Simulation summary

Calculations on Mg2ScWS3O3 [P1] with SCAN+rVV10 (remark: doubtful: it includes the strain energy of another functional's geometry) yield an energy of mixing ΔE<sub>mix</sub> (reference states: Mg<sub>2</sub>ScWO<sub>6</sub> and Mg<sub>2</sub>ScWS<sub>6</sub>, both in space group R3) of 86.18 meV per atom.